Nb3AlN2 (space group P63/mmc, No. 194), biaxial ε_∥ = -3%, (0001) plane; SCAN+rVV10; N(E) within ~0.4 eV of E_F 0.552 states/eV per atom
CaN2 (space group C2/c, No. 15); r2SCAN meta-GGA; mean atoms-in-molecules (AIM) charge on Ca 1.50 e; mean atoms-in-molecules (AIM) charge on N -0.75 e
Cu2MoSe4 (space group P-42m, No. 111), 300 K; r²SCAN+rVV10; median phonon group velocity (heat-carrying modes, minimum-κ direction) 1.1 km s⁻¹; median relaxation time of heat-carrying phonons along the lowest-κ direction 34 ps
tetragonal As2O5, electron carriers; r²SCAN with spin–orbit coupling; maximum S²σ/τ at 300 K 2.6 ×10¹⁰ W/(m K² s); maximum S²σ/τ at 600 K 7.1 ×10¹⁰ W/(m K² s); maximum S²σ/τ at 900 K 13 ×10¹⁰ W/(m K² s)